Formula, Space group, Method, Unit-cell volume (12 atoms) [Å³], Volume per atom [Å³]
La2Co, C2/m, r²SCAN, 343.1, 28.59